Calculated properties

NOS$_{2}$Y$_{3}$ (C2/m, #12), calculated at 300 K by r2SCAN meta-GGA -> third-order force as a percentage of the second-order force for classical thermal displacements 15, 100 × τ$_{4ph}$⁻¹/τ$_{total}$⁻¹ for heat-carrying modes 7, percentage of lattice thermal conductivity from wave-like tunnelling 2
MoO$_{4}$Zn (P2/c, #13), calculated at 600 K by r2SCAN meta-GGA -> third-order force as a percentage of the second-order force for classical thermal displacements 21, 100 × τ$_{4ph}$⁻¹/τ$_{total}$⁻¹ for heat-carrying modes 18, percentage of lattice thermal conductivity from wave-like tunnelling 31
La3ONS2 (C2/m), at 600 K by r2SCAN meta-GGA -> third-order force as a percentage of the second-order force for classical thermal displacements 21, 100 × τ$_{4ph}$⁻¹/τ$_{total}$⁻¹ for heat-carrying modes 11, percentage of lattice thermal conductivity from wave-like tunnelling 11
IrO$_{6}$ScSr (P312, #149), calculated at 600 K by r2SCAN meta-GGA -> third-order force as a percentage of the second-order force for classical thermal displacements 23, 100 × τ$_{4ph}$⁻¹/τ$_{total}$⁻¹ for heat-carrying modes 12, percentage of lattice thermal conductivity from wave-like tunnelling 18
Ca$_{6}$O$_{8}$Pd (Fm$\bar{3}$m, #225), calculated at 300 K by r2SCAN meta-GGA -> third-order force as a percentage of the second-order force for classical thermal displacements 16, 100 × τ$_{4ph}$⁻¹/τ$_{total}$⁻¹ for heat-carrying modes 4, percentage of lattice thermal conductivity from wave-like tunnelling 4
Be$_{2}$SSe (I$\bar{4}$2d, #122), calculated at 300 K by r2SCAN meta-GGA -> third-order force as a percentage of the second-order force for classical thermal displacements 15, 100 × τ$_{4ph}$⁻¹/τ$_{total}$⁻¹ for heat-carrying modes 3, percentage of lattice thermal conductivity from wave-like tunnelling 0.00
PdS$_{2}$ (C2/m, #12), calculated at 300 K by r²SCAN+rVV10 -> third-order force as a percentage of the second-order force for classical thermal displacements 19, 100 × τ$_{4ph}$⁻¹/τ$_{total}$⁻¹ for heat-carrying modes 11, percentage of lattice thermal conductivity from wave-like tunnelling 1
B$_{2}$Ho$_{2}$Na$_{2}$O$_{10}$Te (P2$_{1}$/c, #14), calculated at 600 K by r2SCAN meta-GGA -> third-order force as a percentage of the second-order force for classical thermal displacements 20, 100 × τ$_{4ph}$⁻¹/τ$_{total}$⁻¹ for heat-carrying modes 15, percentage of lattice thermal conductivity from wave-like tunnelling 26
monoclinic AlNbO$_{4}$, calculated at 600 K by r2SCAN meta-GGA -> third-order force as a percentage of the second-order force for classical thermal displacements 18, 100 × τ$_{4ph}$⁻¹/τ$_{total}$⁻¹ for heat-carrying modes 12, percentage of lattice thermal conductivity from wave-like tunnelling 11
Cs$_{2}$La$_{2}$PaSe$_{6}$ (C2/m, #12), calculated at 300 K by r²SCAN+rVV10 -> third-order force as a percentage of the second-order force for classical thermal displacements 21, 100 × τ$_{4ph}$⁻¹/τ$_{total}$⁻¹ for heat-carrying modes 7, percentage of lattice thermal conductivity from wave-like tunnelling 8
Cd$_{4}$SSe$_{2}$Te (I$\bar{4}$2m, #121), calculated at 300 K by r²SCAN+rVV10 -> third-order force as a percentage of the second-order force for classical thermal displacements 24, 100 × τ$_{4ph}$⁻¹/τ$_{total}$⁻¹ for heat-carrying modes 29, percentage of lattice thermal conductivity from wave-like tunnelling 3
In$_{3}$Ni$_{2}$ (P$\bar{3}$m1, #164), calculated at 300 K by r2SCAN meta-GGA -> third-order force as a percentage of the second-order force for classical thermal displacements 19, 100 × τ$_{4ph}$⁻¹/τ$_{total}$⁻¹ for heat-carrying modes 7, percentage of lattice thermal conductivity from wave-like tunnelling 5